First-principles data

Q: What does r²SCAN give for orthorhombic LiPaGeS₄ [Imma]?
A: The electron density-of-states effective mass is 7.9 mₑ, the conduction-band effective DOS at 300 K is 5.5e+20 cm^-3, the spacing of the two lowest CBs is 0.08 eV, the m_h* is 0.92 mₑ, the density of states effective mass of holes is 3.6 mₑ and the 300 K effective density of valence-band states N_V is 1.7e+20 cm^-3.

Q: What does HSE give for Zr migration by the interstitial mechanism in CdTe (zinc-blende, charge +4) (remark: this method missed its lab check)?
A: The migration energy for three-dimensional diffusion is 1.66 eV.

Q: What does r²SCAN give for Zr2FeNiSb2 [I-42d]?
A: The one-dimensional rms displacement of Zr atoms at 298 K is 0.063 angstrom, the one-dimensional rms displacement of Fe atoms at 298 K is 0.062 angstrom, the one-dimensional rms displacement of Ni atoms at 298 K is 0.068 angstrom and the one-dimensional rms displacement of Sb atoms at 298 K is 0.063 angstrom.

Q: What does GGA-PBEsol give for tetragonal V₂Ir₃Ga [P4/mmm]?
A: The lowest optical-branch frequency at the BZ center (negative for an imaginary mode) is 68.26 cm⁻¹.